Computed values

* Sc2AlGa3As6 (scandium aluminum gallium arsenide) (space group #157): PET-MAD-S 1.6 (machine-learned potential) volume of the unit cell 298.7 Å³, number of formula units Z 1
* UNCl (uranium nitride chloride) (space group #129): PBEsol volume of the conventional unit cell 101.4 Å³, number of formula units Z 2, volume per atom 16.90 Å³
* SrAgZnGe2 (strontium silver zinc germanide) (space group #119): PET-OMat-S (machine-learned potential) cell volume 215.3 Å³, number of formula units Z 2
* Ta-Rh-Co-Zn compound TaRhCoZn (space group #216): PBEsol unit cell volume (Z = 4) 216.1 Å³
* Ba2RaAl3Si3H3 (space group #146): PBEsol unit cell volume (hexagonal axes) 748.1 Å³, number of formula units Z 3, volume per atom 20.78 Å³
* TlLaTe2 (thallium lanthanum telluride) (space group #166): r2SCAN+rVV10 unit cell volume (hexagonal axes, 12 atoms) 448.1 Å³, volume per atom 37.34 Å³
* GeSiCSn (space group #156): rev-vdW-DF2 unit-cell volume (12 atoms) 215.7 Å³
* CuAgBrI (space group #160): PBE (remark: doubtful) unit-cell volume (hexagonal axes, 12 atoms) 357.8 Å³
* Li-Mg-Pb-Bi compound Li3Mg5PbBi3 (space group #160): r2SCAN cell volume V (hexagonal axes, 36 atoms) 943.9 Å³, volume per atom 26.22 Å³
* NbAs (space group I41md): PBE volume of the unit cell 141.7 Å³, number of atoms in the cell 8, volume per atom 17.71 Å³
* BaCo2As4 (barium cobalt arsenide) (space group #70): PBE cell volume 1196 Å³, number of atoms in the cell 56
* Sr-Pd-Ag compound SrPd6Ag6 (space group #71): r2SCAN volume of the conventional unit cell (Z = 2) 463.3 Å³